ZnGa2SeS3 (P1) was studied in r2SCAN meta-GGA, where its elastic modulus c24 equals -3.7 GPa, its elastic modulus c25 equals -0.2 GPa, its elastic modulus c26 equals 1.6 GPa, its elastic modulus c34 equals -3.5 GPa, its elastic modulus c35 equals -3.1 GPa and its elastic modulus c36 equals 0.1 GPa. Within r2SCAN meta-GGA, La₃Ni₂Sn₃ (Cmcm) is found to have an elastic modulus c44 of 25.8 GPa, an elastic modulus c55 of 45.5 GPa and an elastic modulus c66 of 35.2 GPa.